DFT results

r2SCAN meta-GGA predicts that ZnPd₅ (Cmmm) has a reflectivity (450 nm) of 62 %, a reflectivity (550 nm) of 66 %, a reflectivity (633 nm) of 69 % and a reflectivity (650 nm) of 70 %.

mBEEF predicts that Ta₅Zr₃Si₈ (Pm) has a computed electronic band gap of 0.00 eV.

r2SCAN+rVV10 gives La2Te4SeS (Amm2) (at 600 K) a median phonon mean free path for heat conduction of 5.5 nm, a κ-weighted median phonon speed of 1.9 km/s and a median phonon scattering time for heat-carrying modes of 2.6 ps.

r2SCAN meta-GGA predicts that Zr2V2Co15 (R-3m) has a distance between nearest vanadium atoms of 2.29 Å, a distance between nearest cobalt atoms of 2.35 Å and a closest Zr–Co contact distance of 2.84 Å.

r2SCAN meta-GGA predicts that the (101) surface of W11Al4 (P42/mnm) has an E_surf of 3.13 J/m^2.

r2SCAN meta-GGA predicts that CaBa₂B₂Se₅S (P1) (remark: doubtful) has an electron effective mass m* of 0.92 m_e.

r2SCAN with HSE06 band edges gives Hg vacancy in AgCuHgSiS4 (I-4) (remark: further charges may be stable) an unpaired electron number in the q = +2 state of 0.00, an unpaired electron number in the q = -1 state of 1 and an unpaired electron number in the q = -2 state of 0.00.

r2SCAN meta-GGA gives Sn₅AgCa₂ (I-42m) a computed band gap including spin-orbit coupling of 0.00 eV.